Q: What does r2SCAN+rVV10 give for Ba2TiS4 (Pnma)?
A: The zz component of the Ti electric-field-gradient tensor in its principal axis system is -1.72 ×10²¹ V/m², the asymmetry parameter of the electric field gradient at Ti is 0.12, the abs(CQ) for Ti is 10.3 MHz and the highest NQR transition frequency for Ti is 2.20 MHz.

Q: What does r2SCAN+rVV10 give for MgHg3Te4 (I-42m)?
A: The zz component of the Mg electric-field-gradient tensor in its principal axis system is 0.00 ×10²¹ V/m², the zz component of the Te electric-field-gradient tensor in its principal axis system is -17.4 ×10²¹ V/m² and the asymmetry parameter of the electric field gradient at Te is 0.01.